{"formula": "GaAl2Sb3", "sg": "No. 9", "case": "Sb_i center", "xc": "r2SCAN+rVV10 with HSE06 band edges", "number of unpaired electrons in the +1 charge state": 0.00, "number of unpaired electrons in the 0 charge state": 1, "number of unpaired electrons in the -1 charge state": 0.00}
{"formula": "CePaVO6", "sg": "No. 163", "xc": "HSE06", "calculated VBM–CBM gap [eV]": 1.62}